Au₂Ag₅ (C2/m), (100) plane strained biaxially by -2% / DFT (r2SCAN) / maximum distance from Au to its first-shell neighbors: 2.956 Å / ε⊥ (normal to the (100) plane): 2.915 %